Al4CO4 [Cmc21, no. 36], O-on-C antisite defect (O_{C}) by DD-RSH-CAM (remark: further charges may be stable) -> (2+/0) defect level above the top of the valence band 3.99 eV, (2+/0) defect level below the bottom of the conduction band 2.73 eV, (0/1-) defect level above the top of the valence band 6.03 eV, (0/1-) defect level below the bottom of the conduction band 0.69 eV
PtS2 [R-3m], P on S's site by r2SCAN+rVV10 with HSE06 band edges -> (0/1-) defect level above the top of the valence band 0.96 eV, (0/1-) defect level below the bottom of the conduction band 0.80 eV
Sc2TeO6 [P42/mnm, no. 136], Mn incorporated on the Sc sublattice (Mn_{Sc}) by DFT-HSE06 -> (1+/0) defect level above the top of the valence band 1.24 eV, (1+/0) defect level below the bottom of the conduction band 3.11 eV, (0/1-) defect level above the top of the valence band 2.20 eV, (0/1-) defect level below the bottom of the conduction band 2.15 eV, (1-/4-) defect level above the top of the valence band 3.85 eV, (1-/4-) defect level below the bottom of the conduction band 0.50 eV
NdTlS2 [R-3m, no. 166], interstitial H atom (H_{i}) by DFT-HSE06 (remark: 4f levels left out) -> (1+/1-) defect level above the top of the valence band 0.95 eV, (1+/1-) defect level below the bottom of the conduction band 1.20 eV
monoclinic HfO2 [P21/c, no. 14], Sn incorporated on the Hf sublattice neighboring Lu incorporated on the Hf sublattice (Sn_{Hf}–Lu_{Hf}) by DFT-HSE06 -> (1+/0) defect level above the top of the valence band 0.27 eV, (1+/0) defect level below the bottom of the conduction band 5.42 eV, (0/1-) defect level above the top of the valence band 0.56 eV, (0/1-) defect level below the bottom of the conduction band 5.12 eV, (1-/3-) defect level above the top of the valence band 4.74 eV, (1-/3-) defect level below the bottom of the conduction band 0.94 eV
CuPt-ordered Ga0.5Al0.5As, Si incorporated on the Al sublattice (Si_{Al}) by DFT-HSE06 -> (1+/0) defect level above the top of the valence band 1.70 eV, (1+/0) defect level below the bottom of the conduction band 0.01 eV
bixbyite In2O3 [Ia-3], Al on In's site by DFT-HSE06 -> (1+/0) defect level above the top of the valence band 0.41 eV, (1+/0) defect level below the bottom of the conduction band 2.19 eV
GaAg2BO4 [I-4, no. 82], Ga-on-Ag antisite defect (Ga_{Ag}), site 2a at 0 0 0 by DFT-HSE06 (remark: further charges may be stable) -> (2+/1+) defect level above the top of the valence band 1.93 eV, (2+/1+) defect level below the bottom of the conduction band 0.14 eV, (1+/0) defect level below the bottom of the conduction band 0.04 eV
wurtzite GaN [P63mc], Cd on Ga's site next to a vacancy of Ga by DFT-HSE06 (remark: Cd_Ga–v_Ga(0) can rearrange into a lower defect; the host may rearrange around Cd_Ga–v_Ga(0); Cd_Ga–v_Ga can rearrange into a lower defect) -> (0/2-) defect level above the top of the valence band 1.72 eV, (0/2-) defect level below the bottom of the conduction band 1.48 eV
ordered Ga0.75Al0.25P [I-42m, no. 121], Ga self-interstitial (Ga_{i}) by DFT-HSE06 -> (1+/0) defect level above the top of the valence band 2.24 eV, (1+/0) defect level below the bottom of the conduction band 0.04 eV
Be2PN3 [Cmc21, no. 36], N self-interstitial (N_{i}) by r2SCAN with HSE06 band edges -> (1-/3-) defect level above the top of the valence band 5.69 eV, (1-/3-) defect level below the bottom of the conduction band 0.64 eV
amorphous La18.18Si18.18O63.64 (at.%), O self-interstitial (O_{i}), mean over sites by DFT-HSE06 (remark: this method failed its lab check; a learned potential made the glass) -> (0/1-) defect level above the top of the valence band 2.61 eV, (0/1-) defect level below the bottom of the conduction band 3.23 eV, (1-/2-) defect level above the top of the valence band 1.68 eV, (1-/2-) defect level below the bottom of the conduction band 4.15 eV
Ca4As3 [Pbam, no. 55], P incorporated on the As sublattice (P_{As}), site 8i at 0.16 0.18 0.23 by r2SCAN+rVV10 with HSE06 band edges (remark: further charges may be stable) -> (2+/0) defect level above the top of the valence band 0.15 eV, (2+/0) defect level below the bottom of the conduction band 0.97 eV
2H-WSe2 [P63/mmc, no. 194], interstitial Cl atom (Cl_{i}) by r2SCAN+rVV10 with HSE06 band edges -> (1+/1-) defect level above the top of the valence band 0.20 eV, (1+/1-) defect level below the bottom of the conduction band 1.30 eV
CuYBaTe3 [Cmcm, no. 63], Ba-on-Y antisite defect (Ba_{Y}) by DFT-HSE06 -> (0/1-) defect level above the top of the valence band 0.02 eV, (0/1-) defect level below the bottom of the conduction band 1.14 eV
Li8Ta2O9 [P-1], interstitial Li by r2SCAN with HSE06 band edges (remark: further charges may be stable) -> (1+/0) defect level above the top of the valence band 4.82 eV, (1+/0) defect level below the bottom of the conduction band 0.74 eV